DFT results

Task: estimate the spin-polarised G0W0 from HSE06 result for LiNbO3-type manganese titanate (start: HSE06).
Answer: margin from the conduction edge up to the lowest empty d level by G0W0 from HSE06 0.00 eV